Simulation summary

NaCoS2 (P-3m1)
functional: r2SCAN
electric field gradient V_zz at Na: -0.87 ×10²¹ V/m²
electric field gradient asymmetry η at the sodium nucleus: 0.00
abs(C_Q) for Na: 2.19 MHz
frequency of the uppermost Na NQR line: 1.09 MHz
electric field gradient V_zz at Co: 1.58 ×10²¹ V/m²
electric field gradient asymmetry η at the cobalt nucleus: 0.00

sodium aluminum selenide (NaAlSe2) (I4/mcm, tetragonal)
functional: r2SCAN
electric field gradient V_zz at Na: 0.57 ×10²¹ V/m²
electric field gradient asymmetry η at the sodium nucleus: 0.00
abs(C_Q) for Na: 1.44 MHz
frequency of the uppermost Na NQR line: 0.719 MHz
electric field gradient V_zz at Al: -0.87 ×10²¹ V/m²
electric field gradient asymmetry η at the aluminum nucleus: 0.00

intermetallic ScHf2Zn3 (P4/mmm, tetragonal)
functional: r2SCAN
electric field gradient V_zz at Sc: -1.34 ×10²¹ V/m²
electric field gradient asymmetry η at the scandium nucleus: 0.00
abs(C_Q) for Sc: 7.10 MHz
frequency of the uppermost Sc NQR line: 1.52 MHz
electric field gradient V_zz at Hf: 3.06 ×10²¹ V/m²
electric field gradient asymmetry η at the hafnium nucleus: 0.00

intermetallic Sc6NiAg2 (Amm2, orthorhombic)
functional: r2SCAN
electric field gradient V_zz at Ni: 7.22 ×10²¹ V/m²
electric field gradient asymmetry η at the nickel nucleus: 0.02
abs(C_Q) for Ni: 28.3 MHz
frequency of the uppermost Ni NQR line: 14.1 MHz
electric field gradient V_zz at Ag: -11.1 ×10²¹ V/m²
electric field gradient asymmetry η at the silver nucleus: 0.19

potassium mercury ruthenium chloride (KHgRuCl6) (P312, trigonal)
functional: r2SCAN+rVV10
electric field gradient V_zz at K: -0.90 ×10²¹ V/m²
abs(C_Q) for K: 1.31 MHz
frequency of the uppermost K NQR line: 0.654 MHz

La5NS4 (R-3m, rhombohedral)
functional: r2SCAN
electric field gradient V_zz at N: 0.06 ×10²¹ V/m²
electric field gradient asymmetry η at the nitrogen nucleus: 0.00
abs(C_Q) for N: 0.029 MHz
frequency of the uppermost N NQR line: 0.022 MHz

La4Te7 (P-42m)
functional: r2SCAN+rVV10
electric field gradient V_zz at La: 5.64 ×10²¹ V/m²
electric field gradient asymmetry η at the lanthanum nucleus: 0.22
abs(C_Q) for La: 28.1 MHz
frequency of the uppermost La NQR line: 5.99 MHz

intermetallic Ti5Rh6In (P2/m, monoclinic)
functional: r2SCAN
electric field gradient V_zz at In: -4.32 ×10²¹ V/m²
electric field gradient asymmetry η at the indium nucleus: 0.61
abs(C_Q) for In: 80.7 MHz
frequency of the uppermost In NQR line: 13.0 MHz

Sr6CdHfB6O18 (R-3, rhombohedral)
functional: r2SCAN
electric field gradient V_zz at Sr: 6.20 ×10²¹ V/m²
electric field gradient asymmetry η at the strontium nucleus: 0.96
abs(C_Q) for Sr: 45.7 MHz
frequency of the uppermost Sr NQR line: 7.02 MHz
electric field gradient V_zz at Cd: -2.86 ×10²¹ V/m²
electric field gradient asymmetry η at the cadmium nucleus: 0.00

Rb8Sb2S (Immm)
functional: r2SCAN+rVV10
electric field gradient V_zz at Sb: -5.98 ×10²¹ V/m²
electric field gradient asymmetry η at the antimony nucleus: 0.53
abs(C_Q) for Sb: 78.5 MHz
frequency of the uppermost Sb NQR line: 22.4 MHz
electric field gradient V_zz at S: 3.41 ×10²¹ V/m²
electric field gradient asymmetry η at the sulfur nucleus: 0.03

intermetallic CaYRhGa (Amm2, orthorhombic)
functional: r2SCAN
electric field gradient V_zz at Ca: -1.30 ×10²¹ V/m²
electric field gradient asymmetry η at the calcium nucleus: 0.80
abs(C_Q) for Ca: 1.29 MHz
frequency of the uppermost Ca NQR line: 0.257 MHz
electric field gradient V_zz at Y: -5.66 ×10²¹ V/m²
electric field gradient asymmetry η at the yttrium nucleus: 0.32

calcium thiocyanate (C2/c, monoclinic)
functional: r2SCAN
electric field gradient V_zz at Ca: 2.87 ×10²¹ V/m²
electric field gradient asymmetry η at the calcium nucleus: 0.86
abs(C_Q) for Ca: 2.84 MHz
frequency of the uppermost Ca NQR line: 0.559 MHz
electric field gradient V_zz at C: -3.72 ×10²¹ V/m²
electric field gradient asymmetry η at the carbon nucleus: 0.22

SrAg2Al (Pnma)
functional: r2SCAN
electric field gradient V_zz at Sr: 3.34 ×10²¹ V/m²
electric field gradient asymmetry η at the strontium nucleus: 0.65
abs(C_Q) for Sr: 24.6 MHz
frequency of the uppermost Sr NQR line: 3.96 MHz
electric field gradient V_zz at Ag: 10.6 ×10²¹ V/m²
electric field gradient asymmetry η at the silver nucleus: 0.96

intermetallic Ti3Co2In (P4/mmm, tetragonal)
functional: r2SCAN
electric field gradient V_zz at Co: -0.31 ×10²¹ V/m²
electric field gradient asymmetry η at the cobalt nucleus: 0.00
abs(C_Q) for Co: 3.17 MHz
frequency of the uppermost Co NQR line: 0.679 MHz
electric field gradient V_zz at In: -9.13 ×10²¹ V/m²
electric field gradient asymmetry η at the indium nucleus: 0.00

ZrOSe (P2_13, cubic)
functional: r2SCAN
electric field gradient V_zz at Zr: 5.09 ×10²¹ V/m²
electric field gradient asymmetry η at the zirconium nucleus: 0.00
abs(C_Q) for Zr: 21.6 MHz
frequency of the uppermost Zr NQR line: 6.49 MHz
electric field gradient V_zz at O: -3.10 ×10²¹ V/m²
electric field gradient asymmetry η at the oxygen nucleus: 0.00

cesium gold bismuth arsenide (Cs4Au2BiAs) (Amm2, orthorhombic)
functional: r2SCAN+rVV10
electric field gradient V_zz at Bi: -39.4 ×10²¹ V/m²
electric field gradient asymmetry η at the bismuth nucleus: 0.15
abs(C_Q) for Bi: 402 MHz
frequency of the uppermost Bi NQR line: 66.9 MHz
electric field gradient V_zz at As: -10.6 ×10²¹ V/m²
electric field gradient asymmetry η at the arsenic nucleus: 0.27

lanthanum cobalt phosphide (LaCoP) (P6_3/mmc, hexagonal)
functional: r2SCAN
electric field gradient V_zz at La: -10.1 ×10²¹ V/m²
electric field gradient asymmetry η at the lanthanum nucleus: 0.00
abs(C_Q) for La: 50.2 MHz
frequency of the uppermost La NQR line: 10.8 MHz
electric field gradient V_zz at Co: 5.02 ×10²¹ V/m²
electric field gradient asymmetry η at the cobalt nucleus: 0.00

NbMgYBaO6 (P1, triclinic)
functional: r2SCAN
electric field gradient V_zz at Mg: -0.68 ×10²¹ V/m²
electric field gradient asymmetry η at the magnesium nucleus: 0.19
abs(C_Q) for Mg: 3.28 MHz
frequency of the uppermost Mg NQR line: 0.978 MHz
electric field gradient V_zz at Nb: 1.88 ×10²¹ V/m²
electric field gradient asymmetry η at the niobium nucleus: 0.62

lanthanum gallium tantalum oxide (La3Ga5TaO14) (P321, trigonal)
functional: r2SCAN
electric field gradient V_zz at La: -8.18 ×10²¹ V/m²
electric field gradient asymmetry η at the lanthanum nucleus: 0.39
abs(C_Q) for La: 40.7 MHz
frequency of the uppermost La NQR line: 8.60 MHz
electric field gradient V_zz at Ta: -35.5 ×10²¹ V/m²
electric field gradient asymmetry η at the tantalum nucleus: 0.00

Sr3Pd4In2 (C2/m)
functional: r2SCAN
electric field gradient V_zz at In: 16.0 ×10²¹ V/m²
electric field gradient asymmetry η at the indium nucleus: 0.14
abs(C_Q) for In: 299 MHz
frequency of the uppermost In NQR line: 49.8 MHz

niobium-germanium (I-4, tetragonal)
functional: r2SCAN
electric field gradient V_zz at Ge: 6.17 ×10²¹ V/m²
electric field gradient asymmetry η at the germanium nucleus: 0.40
abs(C_Q) for Ge: 29.2 MHz
frequency of the uppermost Ge NQR line: 4.81 MHz

ZnV4P6O24 (P-1, triclinic)
functional: r2SCAN+U
electric field gradient V_zz at Zn: 11.2 ×10²¹ V/m²
electric field gradient asymmetry η at the zinc nucleus: 0.20
abs(C_Q) for Zn: 33.0 MHz
frequency of the uppermost Zn NQR line: 9.84 MHz

rubidium lanthanum neptunium selenide (Rb3La3NpSe8) (R-3m, rhombohedral)
functional: r2SCAN+rVV10
electric field gradient V_zz at Rb: -3.99 ×10²¹ V/m²
electric field gradient asymmetry η at the rubidium nucleus: 0.19
abs(C_Q) for Rb: 12.9 MHz
frequency of the uppermost Rb NQR line: 6.47 MHz
electric field gradient V_zz at La: 5.90 ×10²¹ V/m²
electric field gradient asymmetry η at the lanthanum nucleus: 0.28

barium chromium hafnium oxide (Ba2CrHfO6) (I4/mmm, tetragonal)
functional: r2SCAN+U
electric field gradient V_zz at Ba: 3.38 ×10²¹ V/m²
electric field gradient asymmetry η at the barium nucleus: 0.00
abs(C_Q) for Ba: 19.3 MHz
frequency of the uppermost Ba NQR line: 9.65 MHz
electric field gradient V_zz at Cr: -7.98 ×10²¹ V/m²
electric field gradient asymmetry η at the chromium nucleus: 0.00

potassium aluminum arsenide (K3Al2As3) (P2_1/m, monoclinic)
functional: r2SCAN+rVV10
electric field gradient V_zz at Al: -1.84 ×10²¹ V/m²
electric field gradient asymmetry η at the aluminum nucleus: 0.59
abs(C_Q) for Al: 6.53 MHz
frequency of the uppermost Al NQR line: 1.85 MHz

GaInZnTe2S2 (C2, monoclinic)
functional: r2SCAN+rVV10
electric field gradient V_zz at Zn: -1.70 ×10²¹ V/m²
electric field gradient asymmetry η at the zinc nucleus: 0.76
abs(C_Q) for Zn: 5.01 MHz
frequency of the uppermost Zn NQR line: 1.38 MHz
electric field gradient V_zz at In: -4.27 ×10²¹ V/m²
electric field gradient asymmetry η at the indium nucleus: 0.06

Be2InO6P (C2/c, monoclinic)
functional: r2SCAN
electric field gradient V_zz at Be: 0.48 ×10²¹ V/m²
electric field gradient asymmetry η at the beryllium nucleus: 0.14
abs(C_Q) for Be: 0.615 MHz
frequency of the uppermost Be NQR line: 0.309 MHz
electric field gradient V_zz at In: -10.3 ×10²¹ V/m²
electric field gradient asymmetry η at the indium nucleus: 0.87

potassium nickel palladium oxide (K3NiPd2O6) (C2/m, monoclinic)
functional: r2SCAN+U
electric field gradient V_zz at Ni: -2.34 ×10²¹ V/m²
electric field gradient asymmetry η at the nickel nucleus: 0.06
abs(C_Q) for Ni: 9.16 MHz
frequency of the uppermost Ni NQR line: 4.58 MHz

Eu2CmTaO6 (P2_1/c, monoclinic)
functional: r2SCAN
electric field gradient V_zz at Eu: -11.6 ×10²¹ V/m²
electric field gradient asymmetry η at the europium nucleus: 0.46
abs(C_Q) for Eu: 254 MHz
frequency of the uppermost Eu NQR line: 73.3 MHz
electric field gradient V_zz at Ta: -5.24 ×10²¹ V/m²
electric field gradient asymmetry η at the tantalum nucleus: 0.89

intermetallic TaRh2Pd (P4/mmm, tetragonal)
functional: r2SCAN
electric field gradient V_zz at Ta: -1.95 ×10²¹ V/m²
electric field gradient asymmetry η at the tantalum nucleus: 0.00
abs(C_Q) for Ta: 149 MHz
frequency of the uppermost Ta NQR line: 32.0 MHz
electric field gradient V_zz at Rh: -4.61 ×10²¹ V/m²
electric field gradient asymmetry η at the rhodium nucleus: 0.37

intermetallic MgNi12Ga3 (P4/mmm, tetragonal)
functional: r2SCAN
electric field gradient V_zz at Mg: 0.15 ×10²¹ V/m²
electric field gradient asymmetry η at the magnesium nucleus: 0.00
abs(C_Q) for Mg: 0.715 MHz
frequency of the uppermost Mg NQR line: 0.214 MHz

cesium cadmium indium bromide (Cs3Cd2InBr8) (P-3m1, trigonal)
functional: r2SCAN+rVV10
electric field gradient V_zz at Cd: -7.57 ×10²¹ V/m²
electric field gradient asymmetry η at the cadmium nucleus: 0.00
electric field gradient V_zz at In: -2.36 ×10²¹ V/m²
electric field gradient asymmetry η at the indium nucleus: 0.00
abs(C_Q) for In: 44.0 MHz
frequency of the uppermost In NQR line: 7.33 MHz